CsCl-type LiAu (Pm-3m) by r2SCAN meta-GGA -> volume of the unit cell (2 atoms) 29.57 Å³, volume per atom 14.79 Å³
Si<sub>3</sub>GeO<sub>8</sub> (Cm, No. 8) by SevenNet-0 (machine-learned potential) -> conventional cell volume (24 atoms) 223.3 Å³
Sn<sub>3</sub>HgAu<sub>2</sub> (P6<sub>3</sub>/mcm, No. 193) by r2SCAN+rVV10 -> cell volume V (Z = 2) 289.9 Å³, volume per atom 24.16 Å³
AlScCa<sub>3</sub>Sb<sub>4</sub> (R3c, No. 161) by r2SCAN meta-GGA -> volume of the conventional unit cell (hexagonal axes, 216 atoms) 6357 Å³
Ti<sub>4</sub>C<sub>3</sub>N (R-3m, No. 166) by r2SCAN meta-GGA -> unit cell volume (hexagonal axes, Z = 3) 239.3 Å³
CuAlO<sub>2</sub> (copper aluminum oxide) (R-3m, No. 166) by DFT (PBEsol) -> cell volume V (hexagonal axes, 12 atoms) 110.6 Å³, volume per atom 9.217 Å³
HfWS<sub>4</sub> (Imma, No. 74) by DFT (PBEsol) -> volume of the unit cell 460.2 Å³, number of formula units Z 4
MoYSi (P4/nmm, No. 129) by DFT (PBEsol) -> unit cell volume 113.1 Å³, number of atoms in the cell 6
SnHfO<sub>4</sub> (Pmmm, No. 47) by mBEEF -> unit cell volume 147.2 Å³, number of atoms in the cell 12
ZnHgSSe (P3m1) by DFT (PBEsol) -> conventional cell volume 95.60 Å³, number of atoms in the cell 4
CrOBr (chromium oxybromide) (Pmmn, No. 59) by DFT-LDA -> unit-cell volume (6 atoms) 98.72 Å³, volume per atom 16.45 Å³
Pt<sub>2</sub>Ni<sub>4</sub>FeMn (I4/mmm, No. 139) by PET-OMat-S (machine-learned potential) -> unit cell volume 200.3 Å³, number of atoms in the cell 16
AlInPSb (R3m, No. 160) by r2SCAN meta-GGA -> unit cell volume (hexagonal axes) 329.7 Å³, number of atoms in the cell 12
AuY (Cmcm, No. 63) by MS-PBEl -> unit cell volume 190.6 Å³, number of formula units Z 4
CoPt2Ni (Cmmm) by PET-OMat-S (machine-learned potential) (remark: not the ground state) -> volume of the conventional unit cell 107.0 Å³, number of atoms in the cell 8
CoScH<sub>3</sub> (Cmcm, No. 63) by r2SCAN meta-GGA -> unit-cell volume (20 atoms) 153.5 Å³
NaAs<sub>4</sub>O<sub>6</sub>Cl (P6/mmm, No. 191) by vdW-DF3-opt2 -> unit cell volume (Z = 1) 207.1 Å³
Sc<sub>4</sub>AsTe<sub>2</sub>S (P2/m, No. 10) by r2SCAN meta-GGA -> unit cell volume 177.0 Å³, number of atoms in the cell 8
Nb<sub>2</sub>C (diniobium carbide) (P-3m1, No. 164) by DFT-LDA -> unit cell volume 40.91 Å³, number of atoms in the cell 3, volume per atom 13.64 Å³
La<sub>4</sub>Si<sub>3</sub>GeO<sub>14</sub> (Pm, No. 6) by r2SCAN meta-GGA -> cell volume 331.4 Å³, number of atoms in the cell 22, volume per atom 15.06 Å³
Cd<sub>5</sub>S<sub>3</sub>Se<sub>2</sub> (R3m, No. 160) by Stillinger-Weber (force field) -> unit cell volume (hexagonal axes, 30 atoms) 778.4 Å³
VNb<sub>7</sub>Li<sub>24</sub>O<sub>32</sub> (R3m, No. 160) by r2SCAN meta-GGA -> unit cell volume (hexagonal axes, Z = 3) 1755 Å³
GaInK<sub>2</sub>Te<sub>4</sub> (C2, No. 5) by DFT (PBEsol) -> cell volume V 1784 Å³, number of formula units Z 6
AlTi<sub>6</sub>Si (P-6m2, No. 187) by r2SCAN+SOC -> unit cell volume 128.0 Å³, number of formula units Z 1, volume per atom 15.99 Å³
Cu<sub>2</sub>BaAs<sub>4</sub> (I4/mmm, No. 139) by r2SCAN meta-GGA -> conventional cell volume 316.4 Å³, number of formula units Z 2
Pt<sub>2</sub>TiMgSr (I-4m2, No. 119) by BLYP -> conventional cell volume 225.5 Å³, number of formula units Z 2
ZnMgO<sub>2</sub> (P3m1, No. 156) by DFT-LDA -> cell volume 45.36 Å³, number of formula units Z 1
CoZnF<sub>4</sub> (Cmmm, No. 65) by PET-OMat-S (machine-learned potential) -> cell volume V (12 atoms) 145.8 Å³, volume per atom 12.15 Å³
Co<sub>2</sub>Fe<sub>2</sub>H (I4/mmm, No. 139) by r2SCAN meta-GGA -> conventional cell volume (Z = 2) 96.50 Å³
ZnAg<sub>2</sub>SiSe<sub>4</sub> (Pc, No. 7) by PET-OMAD-S (machine-learned potential) -> unit cell volume 376.3 Å³, number of formula units Z 2, volume per atom 23.52 Å³
Sn<sub>3</sub>Au (Pm-3m, No. 221) by r2SCAN meta-GGA -> unit cell volume 97.20 Å³, number of atoms in the cell 4, volume per atom 24.30 Å³
orpiment (arsenic trisulfide) (P2<sub>1</sub>/c, No. 14) by r2SCAN-L -> cell volume (20 atoms) 505.2 Å³